| Compound | Symmetry | Functional | Remark | Result |
|---|---|---|---|---|
| Cd<sub>2</sub>SiTe<sub>4</sub> | I-4 | r2SCAN+rVV10 | - | net magnetic moment 0.00 μB per formula unit |
| Ba<sub>3</sub>SrPd | Pmn2<sub>1</sub> | r2SCAN+rVV10 | - | total magnetic moment 0.31 μB/formula unit |
| CsBaMnO<sub>4</sub> | Pnma | r2SCAN+U | - | magnetic moment per formula unit 2.00 μB |
| calcium tantalum oxynitride | Pmc2<sub>1</sub> | HSE06 | - | net moment per formula unit 0.00 μB |
| K<sub>5</sub>AlO<sub>4</sub> | I222 | r2SCAN | - | net moment 0.00 μB/formula unit |
| U<sub>2</sub>Co<sub>3</sub>IrP<sub>4</sub> | P-4m2 | r2SCAN | - | total magnetic moment per formula unit 0.00 μB |
| Li<sub>2</sub>SiTeO<sub>6</sub> | R3 | r2SCAN+rVV10 | - | magnetic moment 0.00 μB per formula unit |
| MnAl | Pm-3m | vdW-DF-cx | another spin order may be lower | net moment 1.82 μB/formula unit |